1. MgTl$_2$SiSe$_4$ (I$\bar{4}$2m, #121): DFT-HSE06 cell volume (16 atoms) 436.2 Å³
2. L10 FeNi (P4/mmm, #123): PET-OMat-S (machine-learned potential) cell volume (Z = 1) 22.39 Å³
3. Ti$_2$WO$_7$ (P2/c, #13): r2SCAN+rVV10 cell volume (40 atoms) 434.4 Å³
4. Rb$_2$Li$_2$PtO$_4$ (C2/m, #12): mBEEF (remark: doubtful: the cell isn't fully relaxed) cell volume 237.8 Å³, number of atoms in the cell 18
5. Ta$_2$CoAl$_3$ (R$\bar{3}$m, #166): TM cell volume (hexagonal axes, Z = 3) 259.3 Å³, volume per atom 14.40 Å³
6. ZrWC (P3m1, #156): PET-MAD-S 1.6 (machine-learned potential) cell volume 42.82 Å³, number of atoms in the cell 3
7. TaAl$_2$ (P6$_2$22, #180): EAM (force field) cell volume 156.9 Å³, number of atoms in the cell 9, volume per atom 17.44 Å³
8. BeLiVO$_4$ (I$\bar{4}$, #82): DFT-PBEsol cell volume 154.6 Å³, number of atoms in the cell 14